{"formula": "Sc2PdRh", "sg": "No. 123", "xc": "HSE06", "theoretical E_g [eV]": 0.00}
{"formula": "Ac2C2I", "sg": "No. 15", "xc": "r²SCAN+rVV10", "optical reflectivity R at 450 nm [%]": 36, "optical reflectivity R at 550 nm [%]": 42, "optical reflectivity R at 633 nm [%]": 44, "optical reflectivity R at 650 nm [%]": 45}